Simulation summary

Calculations on Cu<sub>2</sub>CrInO<sub>4</sub> in C2/m, No. 12 with PET-OMat-S (machine-learned potential) (remark: not the ground state) yield a unit cell volume (16 atoms) of 205.5 Å³.
With DFT (r2SCAN), we obtain for ReAlSi in P4/nmm, No. 129 a cell volume V of 81.00 Å³ and a number of atoms in the cell of 6.
With DFT (r2SCAN), we obtain for Lu<sub>5</sub>Y<sub>5</sub>Ni<sub>4</sub>Pt<sub>4</sub>Cu<sub>2</sub>Pb<sub>2</sub>Sb<sub>8</sub> in I-4, No. 82 a unit cell volume (120 atoms) of 2664 Å³.
Calculations on Zr<sub>4</sub>Fe<sub>4</sub>AlGa in C2/m, No. 12 with hybrid DFT (HSE06) yield a unit-cell volume of 317.8 Å³, a number of formula units Z of 2 and a volume per atom of 15.89 Å³.
With PET-MAD-S 1.6 (machine-learned potential), we obtain for BaLa<sub>3</sub> in P4/mmm, No. 123 a cell volume V of 163.4 Å³ and a number of atoms in the cell of 4.
With DFT (r2SCAN), we obtain for yttrium orthoferrite in R3c, No. 161 a volume of the conventional unit cell (hexagonal axes) of 348.3 Å³, a number of formula units Z of 6 and a volume per atom of 11.61 Å³.
Calculations on Mo<sub>3</sub>Fe in Pm-3n, No. 223 with DFT (PBEsol) yield a cell volume V (Z = 2) of 113.8 Å³.
Calculations on Ge5S3Se2 in Immm with PET-MAD-S 1.6 (machine-learned potential) yield a volume of the conventional unit cell (20 atoms) of 418.4 Å³ and a volume per atom of 20.92 Å³.
Calculations on V<sub>11</sub>Pt in Immm, No. 71 with PET-OMAD-S (machine-learned potential) yield a volume of the conventional unit cell (Z = 2) of 312.1 Å³ and a volume per atom of 13.01 Å³.
With MS-PBEl, we obtain for Ge<sub>3</sub>Si<sub>5</sub> in R3m, No. 160 a unit cell volume (hexagonal axes) of 507.3 Å³ and a number of formula units Z of 3.
With hybrid DFT (HSE06), we obtain for CsCuO<sub>2</sub> in Cmcm, No. 63 a conventional cell volume (Z = 4) of 354.1 Å³.
With DFT (r2SCAN), we obtain for nickel(III) phosphate in C2/c, No. 15 a conventional cell volume (24 atoms) of 238.3 Å³.
With DFT (r2SCAN), we obtain for KBa<sub>4</sub>Nb<sub>3</sub>S<sub>12</sub> in P6<sub>3</sub>, No. 173 a volume of the conventional unit cell (Z = 2) of 1305 Å³.
Calculations on URuAl in P-62m, No. 189 with DFT (r2SCAN) yield a volume of the conventional unit cell of 165.6 Å³ and a number of formula units Z of 3.
Calculations on TmVO4 in I41/amd with DFT (r2SCAN) yield a unit-cell volume (Z = 4) of 307.0 Å³ and a volume per atom of 12.79 Å³.
Calculations on CaGeP<sub>2</sub>O<sub>8</sub> in C2/m, No. 12 with hybrid DFT (HSE06) yield a unit cell volume of 280.2 Å³ and a number of formula units Z of 2.
With DFT (r2SCAN), we obtain for Sr<sub>5</sub>Ge<sub>3</sub> in I4/mcm, No. 140 a volume of the conventional unit cell (32 atoms) of 1052 Å³.
With DFT (PBE), we obtain for spinel manganese dioxide a unit cell volume of 538.7 Å³ and a number of atoms in the cell of 48.
With PET-OMat-S (machine-learned potential), we obtain for TiTa2V3N6 in P3m1 a cell volume (Z = 1) of 115.5 Å³.
Calculations on Sn<sub>2</sub>GeSi<sub>5</sub> in P3m1, No. 156 with hybrid DFT (HSE06) yield a cell volume of 190.5 Å³, a number of atoms in the cell of 8 and a volume per atom of 23.82 Å³.
With DFT (PBE), we obtain for Ba<sub>2</sub>GaSbO<sub>6</sub> in P4/mmm, No. 123 a volume of the conventional unit cell (Z = 1) of 137.6 Å³.
Calculations on CaRu<sub>15</sub>C<sub>64</sub>O<sub>64</sub> in C2/m, No. 12 with r²SCAN+rVV10 yield a unit-cell volume (288 atoms) of 4435 Å³ and a volume per atom of 15.40 Å³.
With DFT (r2SCAN), we obtain for SrMg<sub>2</sub>O<sub>3</sub> in P4<sub>2</sub>/mnm, No. 136 a unit cell volume (Z = 4) of 360.7 Å³.
With DFT (r2SCAN), we obtain for SrRuSi in P4/nmm a cell volume V of 153.1 Å³, a number of formula units Z of 2 and a volume per atom of 25.52 Å³.